Computed values

crystal & symmetry & method & result \\
\hline
ZnBe3Te4 & P-43m & r2SCAN meta-GGA & largest electro-optic tensor element rij 0.87 pm/V; largest EO figure of merit n³r 16.5 pm/V; largest n³r divided by the dielectric constant along the field 1.87 pm/V; real part of the refractive index 2.668 \\
Si2Te3S & Cm & r²SCAN and r²SCAN+rVV10 & largest electro-optic tensor element rij 2.09 pm/V; largest EO figure of merit n³r 28.8 pm/V; largest n³r divided by the dielectric constant along the field 4.53 pm/V \\
Mg2InSbN4 & Pmn21 & r2SCAN meta-GGA & largest electro-optic tensor element rij 1.99 pm/V; largest EO figure of merit n³r 26.4 pm/V; largest n³r divided by the dielectric constant along the field 2.54 pm/V \\
ZrTi₂O₆ & No. 1 & r2SCAN meta-GGA & largest electro-optic tensor element rij 4.14 pm/V; largest EO figure of merit n³r 57.6 pm/V; largest n³r divided by the dielectric constant along the field 0.95 pm/V \\
K₂Se₂ (potassium diselenide) & No. 189 & r²SCAN and r²SCAN+rVV10 & largest electro-optic tensor element rij 0.06 pm/V; largest EO figure of merit n³r 0.29 pm/V; largest n³r divided by the dielectric constant along the field 0.06 pm/V \\
BiTeI (bismuth telluroiodide) & No. 156 & r²SCAN and r²SCAN+rVV10 & largest electro-optic tensor element rij 12.4 pm/V; largest EO figure of merit n³r 415 pm/V; largest n³r divided by the dielectric constant along the field 15.9 pm/V \\
BaAg2SnSe2S2 & C2 & r²SCAN and r²SCAN+rVV10 & largest electro-optic tensor element rij 5.18 pm/V; largest EO figure of merit n³r 87.6 pm/V; largest n³r divided by the dielectric constant along the field 7.46 pm/V \\
Mg₂TeSe & No. 8 & r²SCAN and r²SCAN+rVV10 & largest electro-optic tensor element rij 0.75 pm/V; largest EO figure of merit n³r 7.58 pm/V; largest n³r divided by the dielectric constant along the field 1.07 pm/V \\
CaMg₂MoN₄ & No. 31 & r2SCAN meta-GGA & largest electro-optic tensor element rij 1.28 pm/V; largest EO figure of merit n³r 14.3 pm/V; largest n³r divided by the dielectric constant along the field 1.29 pm/V \\
Mg₄ZnSe₅ & No. 160 & r²SCAN and r²SCAN+rVV10 & largest electro-optic tensor element rij 1.10 pm/V; largest EO figure of merit n³r 11.1 pm/V; largest n³r divided by the dielectric constant along the field 1.52 pm/V \\
BaGaAlO₄ & No. 5 & r2SCAN meta-GGA & largest electro-optic tensor element rij 2.83 pm/V; largest EO figure of merit n³r 14.7 pm/V; largest n³r divided by the dielectric constant along the field 1.50 pm/V \\
CuCo4GaS8 & F-43m & r2SCAN meta-GGA & largest electro-optic tensor element rij 0.80 pm/V; largest EO figure of merit n³r 41.9 pm/V; largest n³r divided by the dielectric constant along the field 2.86 pm/V; real part of the refractive index 3.743 \\